LiFeRuO₄ in Imma, #74 | DFT (r2SCAN) | unit cell volume (Z = 4) 289.5 Å³
Ga₃B₂NP₄ in R3m, #160 | SCAN+rVV10 | unit cell volume (hexagonal axes) 441.9 Å³ | number of atoms in the cell 30
LaZn₃Si in I4mm, #107 | r²SCAN+rVV10 | cell volume (Z = 2) 185.4 Å³ | volume per atom 18.54 Å³
Ga₃AlNAs₃ in Pm, #6 | optB86b-vdW | conventional cell volume 156.0 Å³ | number of atoms in the cell 8
Fr₂ZnF₅ in P4/mmm, #123 | DFT (PBEsol) | unit cell volume (Z = 1) 177.7 Å³ | volume per atom 22.21 Å³
Nb₄C₃Si MAX phase | DFT (r2SCAN) | cell volume 201.0 Å³ | number of formula units Z 2 | volume per atom 12.56 Å³
GeSi₇ in Amm2, #38 | DFT (LDA) | cell volume 320.6 Å³ | number of formula units Z 2
Ge₃SeS₂ in Pnma, #62 | r²SCAN+rVV10 | unit cell volume (Z = 4) 530.9 Å³
Al₂SbBi in P4̄m2, #115 | DFT (r2SCAN) | unit cell volume 123.1 Å³ | number of atoms in the cell 4
SrC₄O₄ (strontium squarate) in I4₁/amd, #141 | MACE-MPA-0 (machine-learned potential) | volume of the conventional unit cell 565.6 Å³ | number of formula units Z 4
Hf₂CBrCl in P3m1, #156 | r²SCAN+rVV10 | volume of the conventional unit cell (5 atoms) 92.75 Å³
(H3O)KSO4 in Cc | r²SCAN+rVV10 | unit-cell volume (Z = 4) 466.8 Å³ | volume per atom 11.67 Å³